r2SCAN+rVV10 gives BiSbTe3 (space group P2_1/m) a lattice vibrational free energy at 50 K of 13 meV atom⁻¹, a lattice vibrational free energy at 100 K of 3 meV atom⁻¹, a lattice vibrational free energy at 200 K of -32 meV atom⁻¹, a lattice vibrational free energy at 298 K of -79 meV atom⁻¹, a lattice vibrational free energy at 600 K of -268 meV atom⁻¹ and a lattice vibrational free energy at 1000 K of -579 meV atom⁻¹.
r2SCAN gives orthorhombic inverse perovskite Ca3GeO (space group Pnma) a lattice vibrational free energy at 50 K of 38 meV atom⁻¹, a lattice vibrational free energy at 100 K of 35 meV atom⁻¹, a lattice vibrational free energy at 200 K of 18 meV atom⁻¹, a lattice vibrational free energy at 298 K of -8 meV atom⁻¹, a lattice vibrational free energy at 600 K of -130 meV atom⁻¹ and a lattice vibrational free energy at 1000 K of -351 meV atom⁻¹.
r2SCAN+rVV10 predicts that Pt2SnS6 (space group C2/m) has a lattice vibrational free energy at 50 K of 44 meV atom⁻¹, a lattice vibrational free energy at 100 K of 42 meV atom⁻¹, a lattice vibrational free energy at 200 K of 29 meV atom⁻¹, a lattice vibrational free energy at 298 K of 7 meV atom⁻¹, a lattice vibrational free energy at 600 K of -102 meV atom⁻¹ and a lattice vibrational free energy at 1000 K of -305 meV atom⁻¹.
r2SCAN+rVV10 gives ordered SnSe1.5S0.5 (space group Pm) a lattice vibrational free energy at 50 K of 28 meV atom⁻¹, a lattice vibrational free energy at 100 K of 23 meV atom⁻¹, a lattice vibrational free energy at 200 K of 2 meV atom⁻¹, a lattice vibrational free energy at 298 K of -30 meV atom⁻¹, a lattice vibrational free energy at 600 K of -173 meV atom⁻¹ and a lattice vibrational free energy at 1000 K of -421 meV atom⁻¹.
r2SCAN predicts that ordered MgGeAs1.5P0.5 (space group C2) has a lattice vibrational free energy at 50 K of 38 meV atom⁻¹, a lattice vibrational free energy at 100 K of 34 meV atom⁻¹, a lattice vibrational free energy at 200 K of 18 meV atom⁻¹, a lattice vibrational free energy at 600 K of -132 meV atom⁻¹ and a lattice vibrational free energy at 1000 K of -353 meV atom⁻¹.
r2SCAN gives CuCd2GaS4 (space group Cm) a lattice vibrational free energy at 50 K of 34 meV atom⁻¹, a lattice vibrational free energy at 100 K of 29 meV atom⁻¹, a lattice vibrational free energy at 200 K of 9 meV atom⁻¹, a lattice vibrational free energy at 298 K of -22 meV atom⁻¹, a lattice vibrational free energy at 600 K of -157 meV atom⁻¹ and a lattice vibrational free energy at 1000 K of -396 meV atom⁻¹.
r2SCAN+rVV10 gives Ca2N (space group R-3m) a lattice vibrational free energy at 50 K of 47 meV atom⁻¹, a lattice vibrational free energy at 100 K of 45 meV atom⁻¹, a lattice vibrational free energy at 200 K of 34 meV atom⁻¹, a lattice vibrational free energy at 298 K of 13 meV atom⁻¹, a lattice vibrational free energy at 600 K of -91 meV atom⁻¹ and a lattice vibrational free energy at 1000 K of -287 meV atom⁻¹.
r2SCAN gives monoclinic Cr3Se4 (space group C2/m) a lattice vibrational free energy at 50 K of 31 meV atom⁻¹, a lattice vibrational free energy at 100 K of 28 meV atom⁻¹, a lattice vibrational free energy at 200 K of 10 meV atom⁻¹, a lattice vibrational free energy at 298 K of -19 meV atom⁻¹, a lattice vibrational free energy at 600 K of -151 meV atom⁻¹ and a lattice vibrational free energy at 1000 K of -384 meV atom⁻¹.
r2SCAN predicts that Lu2GeO5 (space group C2/c) has a lattice vibrational free energy at 50 K of 65 meV atom⁻¹, a lattice vibrational free energy at 100 K of 63 meV atom⁻¹, a lattice vibrational free energy at 200 K of 52 meV atom⁻¹, a lattice vibrational free energy at 298 K of 33 meV atom⁻¹, a lattice vibrational free energy at 600 K of -60 meV atom⁻¹ and a lattice vibrational free energy at 1000 K of -239 meV atom⁻¹.
r2SCAN+rVV10 gives ordered W0.5Mo0.5Te2 (space group P-6m2) a lattice vibrational free energy at 50 K of 28 meV atom⁻¹, a lattice vibrational free energy at 100 K of 23 meV atom⁻¹, a lattice vibrational free energy at 200 K of 2 meV atom⁻¹, a lattice vibrational free energy at 298 K of -30 meV atom⁻¹, a lattice vibrational free energy at 600 K of -172 meV atom⁻¹ and a lattice vibrational free energy at 1000 K of -421 meV atom⁻¹.
r2SCAN+rVV10 gives La2MgS4 (space group Pnma) a lattice vibrational free energy at 50 K of 34 meV atom⁻¹, a lattice vibrational free energy at 100 K of 30 meV atom⁻¹, a lattice vibrational free energy at 200 K of 12 meV atom⁻¹, a lattice vibrational free energy at 298 K of -17 meV atom⁻¹, a lattice vibrational free energy at 600 K of -147 meV atom⁻¹ and a lattice vibrational free energy at 1000 K of -379 meV atom⁻¹.
r2SCAN gives BiCu3Se4 (space group Pmn21) a lattice vibrational free energy at 50 K of 22 meV atom⁻¹, a lattice vibrational free energy at 100 K of 16 meV atom⁻¹, a lattice vibrational free energy at 200 K of -11 meV atom⁻¹, a lattice vibrational free energy at 298 K of -49 meV atom⁻¹, a lattice vibrational free energy at 600 K of -209 meV atom⁻¹ and a lattice vibrational free energy at 1000 K of -481 meV atom⁻¹.
r2SCAN+rVV10 predicts that NaH2AsO4·H2O (space group P2_1/m) has a lattice vibrational free energy at 50 K of 156 meV atom⁻¹, a lattice vibrational free energy at 100 K of 155 meV atom⁻¹, a lattice vibrational free energy at 200 K of 147 meV atom⁻¹, a lattice vibrational free energy at 298 K of 133 meV atom⁻¹, a lattice vibrational free energy at 600 K of 66 meV atom⁻¹ and a lattice vibrational free energy at 1000 K of -69 meV atom⁻¹.
r2SCAN gives BaLaZnNbO6 (space group P1) a lattice vibrational free energy at 50 K of 54 meV atom⁻¹, a lattice vibrational free energy at 100 K of 52 meV atom⁻¹, a lattice vibrational free energy at 200 K of 39 meV atom⁻¹, a lattice vibrational free energy at 298 K of 18 meV atom⁻¹, a lattice vibrational free energy at 600 K of -84 meV atom⁻¹ and a lattice vibrational free energy at 1000 K of -277 meV atom⁻¹.
r2SCAN predicts that BaIrSbO6 (space group P312) has a lattice vibrational free energy at 50 K of 65 meV atom⁻¹, a lattice vibrational free energy at 100 K of 62 meV atom⁻¹, a lattice vibrational free energy at 200 K of 51 meV atom⁻¹, a lattice vibrational free energy at 298 K of 32 meV atom⁻¹, a lattice vibrational free energy at 600 K of -61 meV atom⁻¹ and a lattice vibrational free energy at 1000 K of -240 meV atom⁻¹.
r2SCAN+U predicts that Sr4FePtO8 (space group Cmmm) has a lattice vibrational free energy at 50 K of 50 meV atom⁻¹, a lattice vibrational free energy at 100 K of 48 meV atom⁻¹, a lattice vibrational free energy at 200 K of 35 meV atom⁻¹, a lattice vibrational free energy at 298 K of 13 meV atom⁻¹, a lattice vibrational free energy at 600 K of -92 meV atom⁻¹ and a lattice vibrational free energy at 1000 K of -289 meV atom⁻¹.
r2SCAN gives LiBaBO3 (space group P2_1/c) a lattice vibrational free energy at 50 K of 84 meV atom⁻¹, a lattice vibrational free energy at 100 K of 83 meV atom⁻¹, a lattice vibrational free energy at 200 K of 73 meV atom⁻¹, a lattice vibrational free energy at 298 K of 56 meV atom⁻¹, a lattice vibrational free energy at 600 K of -28 meV atom⁻¹ and a lattice vibrational free energy at 1000 K of -191 meV atom⁻¹.
r2SCAN gives CaCu5-type NdPt5 a lattice vibrational free energy at 50 K of 20 meV atom⁻¹, a lattice vibrational free energy at 100 K of 13 meV atom⁻¹, a lattice vibrational free energy at 200 K of -16 meV atom⁻¹, a lattice vibrational free energy at 298 K of -55 meV atom⁻¹, a lattice vibrational free energy at 600 K of -222 meV atom⁻¹ and a lattice vibrational free energy at 1000 K of -502 meV atom⁻¹.
r2SCAN predicts that Ta2Co2AlSb (space group I-42d) has a lattice vibrational free energy at 50 K of 39 meV atom⁻¹, a lattice vibrational free energy at 100 K of 37 meV atom⁻¹, a lattice vibrational free energy at 200 K of 23 meV atom⁻¹, a lattice vibrational free energy at 298 K of -1 meV atom⁻¹, a lattice vibrational free energy at 600 K of -117 meV atom⁻¹ and a lattice vibrational free energy at 1000 K of -328 meV atom⁻¹.
r2SCAN predicts that C15 TaCo2 (space group Fd-3m) has a lattice vibrational free energy at 50 K of 35 meV atom⁻¹, a lattice vibrational free energy at 100 K of 32 meV atom⁻¹, a lattice vibrational free energy at 200 K of 15 meV atom⁻¹, a lattice vibrational free energy at 298 K of -12 meV atom⁻¹, a lattice vibrational free energy at 600 K of -138 meV atom⁻¹ and a lattice vibrational free energy at 1000 K of -363 meV atom⁻¹.
r2SCAN+rVV10 gives yellow-phase CsSnI3 a lattice vibrational free energy at 50 K of 9 meV atom⁻¹, a lattice vibrational free energy at 100 K of -4 meV atom⁻¹, a lattice vibrational free energy at 200 K of -45 meV atom⁻¹, a lattice vibrational free energy at 298 K of -99 meV atom⁻¹, a lattice vibrational free energy at 600 K of -308 meV atom⁻¹ and a lattice vibrational free energy at 1000 K of -645 meV atom⁻¹.
r2SCAN predicts that wurtsalt ZnZrN2 (space group P3m1) has a lattice vibrational free energy at 50 K of 63 meV atom⁻¹, a lattice vibrational free energy at 100 K of 61 meV atom⁻¹, a lattice vibrational free energy at 200 K of 51 meV atom⁻¹, a lattice vibrational free energy at 298 K of 34 meV atom⁻¹, a lattice vibrational free energy at 600 K of -57 meV atom⁻¹ and a lattice vibrational free energy at 1000 K of -233 meV atom⁻¹.
r2SCAN+U predicts that 6H-Ba3FeIr2O9 has a lattice vibrational free energy at 50 K of 53 meV atom⁻¹, a lattice vibrational free energy at 100 K of 51 meV atom⁻¹, a lattice vibrational free energy at 200 K of 38 meV atom⁻¹, a lattice vibrational free energy at 298 K of 17 meV atom⁻¹, a lattice vibrational free energy at 600 K of -86 meV atom⁻¹ and a lattice vibrational free energy at 1000 K of -279 meV atom⁻¹.
r2SCAN+U predicts that SrGeMoO5 (space group C2/c) has a lattice vibrational free energy at 50 K of 66 meV atom⁻¹, a lattice vibrational free energy at 100 K of 65 meV atom⁻¹, a lattice vibrational free energy at 200 K of 55 meV atom⁻¹, a lattice vibrational free energy at 298 K of 38 meV atom⁻¹, a lattice vibrational free energy at 600 K of -50 meV atom⁻¹ and a lattice vibrational free energy at 1000 K of -223 meV atom⁻¹.
r2SCAN gives Sr2PdSn2O8 (space group C2/m) a lattice vibrational free energy at 50 K of 64 meV atom⁻¹, a lattice vibrational free energy at 100 K of 63 meV atom⁻¹, a lattice vibrational free energy at 200 K of 53 meV atom⁻¹, a lattice vibrational free energy at 298 K of 36 meV atom⁻¹, a lattice vibrational free energy at 600 K of -52 meV atom⁻¹ and a lattice vibrational free energy at 1000 K of -225 meV atom⁻¹.
r2SCAN predicts that K2NaAlO3 (space group Cmme) has a lattice vibrational free energy at 50 K of 57 meV atom⁻¹, a lattice vibrational free energy at 100 K of 55 meV atom⁻¹, a lattice vibrational free energy at 200 K of 43 meV atom⁻¹, a lattice vibrational free energy at 298 K of 23 meV atom⁻¹, a lattice vibrational free energy at 600 K of -76 meV atom⁻¹ and a lattice vibrational free energy at 1000 K of -265 meV atom⁻¹.
r2SCAN predicts that AuO (space group C2/c) has a lattice vibrational free energy at 50 K of 56 meV atom⁻¹, a lattice vibrational free energy at 100 K of 52 meV atom⁻¹, a lattice vibrational free energy at 200 K of 37 meV atom⁻¹, a lattice vibrational free energy at 298 K of 13 meV atom⁻¹, a lattice vibrational free energy at 600 K of -97 meV atom⁻¹ and a lattice vibrational free energy at 1000 K of -299 meV atom⁻¹.
r2SCAN predicts that Sr2SnO2Se2 (space group C2/m) has a lattice vibrational free energy at 50 K of 38 meV atom⁻¹, a lattice vibrational free energy at 100 K of 34 meV atom⁻¹, a lattice vibrational free energy at 200 K of 15 meV atom⁻¹, a lattice vibrational free energy at 298 K of -14 meV atom⁻¹, a lattice vibrational free energy at 600 K of -144 meV atom⁻¹ and a lattice vibrational free energy at 1000 K of -374 meV atom⁻¹.
r2SCAN gives triclinic CaSi2O5 a lattice vibrational free energy at 50 K of 93 meV atom⁻¹, a lattice vibrational free energy at 100 K of 93 meV atom⁻¹, a lattice vibrational free energy at 200 K of 88 meV atom⁻¹, a lattice vibrational free energy at 298 K of 78 meV atom⁻¹, a lattice vibrational free energy at 600 K of 15 meV atom⁻¹ and a lattice vibrational free energy at 1000 K of -120 meV atom⁻¹.
r2SCAN gives Mn4Al11 (space group P-1) a lattice vibrational free energy at 50 K of 48 meV atom⁻¹, a lattice vibrational free energy at 100 K of 47 meV atom⁻¹, a lattice vibrational free energy at 200 K of 37 meV atom⁻¹, a lattice vibrational free energy at 298 K of 18 meV atom⁻¹, a lattice vibrational free energy at 600 K of -81 meV atom⁻¹ and a lattice vibrational free energy at 1000 K of -271 meV atom⁻¹.
r2SCAN+rVV10 predicts that rhombohedral As has a lattice vibrational free energy at 50 K of 28 meV atom⁻¹, a lattice vibrational free energy at 100 K of 23 meV atom⁻¹, a lattice vibrational free energy at 200 K of 2 meV atom⁻¹, a lattice vibrational free energy at 298 K of -31 meV atom⁻¹, a lattice vibrational free energy at 600 K of -173 meV atom⁻¹ and a lattice vibrational free energy at 1000 K of -422 meV atom⁻¹.
r2SCAN gives ScFe6Sn6 (space group P6/mmm) a lattice vibrational free energy at 50 K of 29 meV atom⁻¹, a lattice vibrational free energy at 100 K of 26 meV atom⁻¹, a lattice vibrational free energy at 200 K of 7 meV atom⁻¹, a lattice vibrational free energy at 298 K of -23 meV atom⁻¹, a lattice vibrational free energy at 600 K of -158 meV atom⁻¹ and a lattice vibrational free energy at 1000 K of -397 meV atom⁻¹.